Calculated properties

* PbBe2(PO4)2 (P21/c): r2SCAN computed E_g^dir 5.26 eV, computed band gap in the presence of spin-orbit coupling 4.59 eV
* Y2CoP (Amm2): r2SCAN average net Bader charge per Y atom 1.56 e, average net Bader charge per Co atom -1.31 e, average net Bader charge per P atom -1.81 e
* GeSiO4 (I41md), -1% uniaxial strain along [110]: r2SCAN average volume per atom 8.5 Å^3/atom
* EuMnNH2 (P4/mmm, #123): r2SCAN L* (CIELAB colour) 68, color coordinate a* -4, CIE 1976 b* coordinate 4, metric chroma C*_ab 6
* Zn3Mn9O16 (P-4m2, #115): r2SCAN+U average phonon frequency of the Zn atoms 181 1/cm, average phonon frequency of the Mn atoms 271 1/cm, average phonon frequency of the O atoms 446 1/cm
* Ba3SrTa2Se9 (P-3m1, #164): TM computed minimum direct energy gap 0.322 eV
* CuSiAsS (R3m): PET-OMAD-S (machine-learned potential) (remark: without LO-TO splitting) highest-frequency Γ mode without LO–TO splitting 546 1/cm
* Rb2Ni(H2P2O7)2·2H2O (P-1, #2): r2SCAN+U phonon cut-off frequency ν_max 3497 1/cm, highest zone-center longitudinal optical phonon frequency 3497 1/cm, phonon band centre 771 1/cm, T_D derived from the average phonon frequency 1479 K, maximum phonon gap 895 1/cm, zero-point energy 143.4 meV/atom
* Zr4CoBi (P21/m): r2SCAN magnitude of the Bi quadrupole coupling constant 270 MHz, highest Bi NQR frequency 41.8 MHz
* Ca3La (R-3m): r2SCAN resistivity–mean free path product along the worst axis 45.1 ×10⁻¹⁶ Ω m²
* AlSiS (R-3m, #166): r2SCAN+rVV10 computed direct-gap volume deformation potential a_V -2.15 eV, hydrostatic bulk modulus 36.6 GPa
* NaAgO2 (Cmcm, #63): r2SCAN0 computed minimum direct energy gap 3.455 eV
* Fd-3m La2Hf2O7(110) on Pnma GeSe(001): r2SCAN+rVV10 work of interfacial separation 0.626 J/m^2, minimum distance across the interface d_min 1.87 Å, dipole-induced potential shift at the interface -1.56 eV
* Ca3Rh2Zn (R-3c): r2SCAN L* (CIELAB colour) 76, color coordinate a* -1, CIE 1976 b* coordinate 4, metric chroma C*_ab 4
* BaAgAu10 (Pmmm, #47): r2SCAN real part ε_1 of the complex permittivity for 633 nm light -4.4, imaginary part of the dielectric function at 633 nm 13
* C10H16N4O9Pb (P-1, #2): r2SCAN+rVV10 computed smallest direct gap including spin–orbit coupling (SOC) 2.12 eV
* Mg3Ga2Se6 (R3): r2SCAN magnetic moment 0.00 Bohr magnetons per atom
* 2H-AlN, V_N–V_Al pair: HSE06 (remark: at or just beyond a band edge in HSE06) (2-/3-) defect level above the top of the valence band 5.89 eV, (2-/3-) defect level below the bottom of the conduction band -0.29 eV
* Be2Au (Fd-3m, #227): HSE06 electronic density of states near the Fermi level (within about 0.2 eV) 0.111 states/eV per atom
* SnTeS (P21/c): r2SCAN ion-clamped dielectric constant (r²SCAN) 7.59
* Mg4Ag15Al (P4/mmm, #123): r2SCAN per-atom electron population of the occupied Ag(4d) states 9.9, E_F-referenced center of mass of the occupied Ag 4d partial DOS -5.14 eV, per-atom electron population of the occupied Al(3p) states 2.7, E_F-referenced center of mass of the occupied Al 3p partial DOS -3.40 eV
* Sm2Zn(SO4)2(TeO3)2 (P-1, #2), at 300 K: r2SCAN frequency below which phonons contribute 50% of κ_L 40 1/cm
* BaCu2Se2 (I4/mmm, #139): r2SCAN+SOC (remark: The undoped crystal's own electrons and holes change the coefficient by 10 μV/K or more up to 10¹⁸ per cm³ at 600 K and up to 10¹⁹ at 900 K, and the second set's often at heavier doping and lower temperature too. Those values, of which some even have their sign reversed, hang on the gap, and on giving electrons and holes the same relaxation time. r2SCAN usually makes a gap too narrow. HSE06 gives these bands a gap of 1.16 eV) undoped Seebeck coefficient α at 300 K (scattering rate ∝ DOS) -967 uV/K, undoped Seebeck coefficient α at 600 K (scattering rate ∝ DOS) -542 uV/K, undoped Seebeck coefficient α at 900 K (scattering rate ∝ DOS) -383 uV/K
* Sr2AuZn7 (P-4m2, #115): r2SCAN interband part of Im ε(ω) at a photon energy of 0.5 eV 89, interband part of Im ε(ω) at a photon energy of 0.75 eV 45, interband part of Im ε(ω) at a photon energy of 1 eV 34, interband part of Im ε(ω) at a photon energy of 1.25 eV 29, interband part of Im ε(ω) at a photon energy of 1.5 eV 23, interband part of Im ε(ω) at a photon energy of 2 eV 12
* CrOsO4 (P21/c): r2SCANh computed E_gap 1.32 eV
* PbHgSe2 (P3m1): SOGGA11 (remark: without LO-TO splitting) highest-frequency Γ mode without LO–TO splitting 149 1/cm
* Y4Bi3Te (I4/mmm, #139): r2SCAN ω_p,min over all directions 3.32 eV, ω_p (maximum over directions) 3.39 eV, intraband plasma frequency for a-axis polarisation 3.39 eV, plasma frequency along the b axis 3.39 eV, plasma frequency along the c axis 3.32 eV, root-mean-square Fermi speed ⟨v_F²⟩^(1/2) 7.21 10⁵ m/s
* Sr4BiAsO (I4mm, #107): r2SCAN+SOC intrinsic carrier conc. (T = 600 K) 1e+15 cm⁻³, intrinsic carrier conc. (T = 900 K) 6.2e+16 cm⁻³
* glassy Si0.7Al0.24B0.06O0.442N0.939: r2SCAN+rVV10 (remark: a learned potential made the glass) harmonic phonon specific heat at 100 K 0.187 J/(g K), harmonic phonon specific heat at 150 K 0.344 J/(g K), harmonic phonon specific heat at 200 K 0.488 J/(g K), harmonic phonon specific heat at 250 K 0.613 J/(g K), harmonic phonon specific heat at 300 K 0.719 J/(g K), harmonic phonon specific heat at 400 K 0.877 J/(g K)
* TaIr2Cu (I4/mmm, #139): PBEsol frequency of the lowest Γ-point optical mode (negative values denote imaginary frequencies) 136.8 1/cm, phonon resistivity ρ_ph perpendicular to c at T = 300 K 16.55 μΩ-cm, phonon-limited resistivity along the c axis at 300 K 7.214 μΩ-cm, total EPC strength λ 0.323, electron mean free path (EMFP) at 300 K 8.253 nm
* BaCdS2 (Pnma, #62): r2SCAN+rVV10 B/G 2.04, longitudinal sound velocity 3.97 km s⁻¹, S-wave velocity V_S 2.16 km s⁻¹, Debye-averaged speed of sound 2.41 km s⁻¹, T_D 242 K, minimum phonon thermal conductivity 0.52 W/(m K)
* C18H10ClN3O3 (P-1, #2): r2SCAN+rVV10 H–N nearest-neighbor distance 1.03 Å, C–H nearest-neighbor distance 1.08 Å, C–N nearest-neighbor distance 1.15 Å, C–O nearest-neighbor distance 1.22 Å, NN C–C separation 1.38 Å, C–Cl nearest-neighbor distance 1.74 Å